Simulation summary

We ran r2SCAN with independent particles and G0W0's gap, where absorption reaches 1 per μm on scheelite-type CaWO4 (structure from r2SCAN relaxation) and found that its calculated Eg,opt is 6.73 eV.

We ran HSE06 on Ra2AuInO4 in P4/mmm, tetragonal and found that its calculated band gap is 2.64 eV.